DFT results

Formula; Space group; System; Method; Remark; Result
Hf3S; I-4; -; SevenNet-l3i5 (machine-learned potential); doubtful; enthalpy of formation -0.74 eV atom⁻¹
YSc2Zn2; Cmcm; -; r2SCAN; -; "yttrium 4d density of states at the Fermi energy per eV per yttrium atom 1.20; scandium 3d density of states at the Fermi energy per eV per scandium atom 1.29; zinc 3d density of states at the Fermi energy per eV per zinc atom 0.021"
Sr3GaN3; P63/m; -; r2SCAN; -; "elastic constant C11 120 GPa; elastic constant C12 32.3 GPa; elastic constant C13 42.8 GPa; elastic constant C33 133 GPa; elastic constant C44 38.6 GPa"
In2Ti3S6; P-1, No. 2; -; r2SCAN; -; ρλ along the worst axis 300 ×10⁻¹⁶ Ω m²
Sc3Zr2Bi3; P63/mcm; -; r2SCAN; metallic, and in good metals electrons carry most of the heat; "B/G 2.12; longitudinal sound velocity 4.09 km s⁻¹; shear-wave speed cs 2.20 km s⁻¹; average speed of sound 2.46 km s⁻¹; Debye characteristic temperature 253 K; minimum lattice thermal conductivity 0.56 W/m-K"
YSc3Ni2; C2/m, No. 12; -; r2SCAN; -; "bandwidth of hyperbolic dispersion 0.00 eV; average interband dielectric loss factor ε″ over the 800–2500 nm band 37"
HoIrIn; P-62m, No. 189; -; r2SCAN; -; "real part ε1 of the complex permittivity for 633 nm light -2.2; imaginary part of the dielectric constant at a wavelength of 633 nm 14"
Y2GeO4(CO3); P-1; at 600 K; r2SCAN; -; "κ_lat (a axis) 2.2 W/m-K; b-axis lattice thermal conductivity 1.9 W/m-K; κ_lat (c axis) 1.9 W/m-K"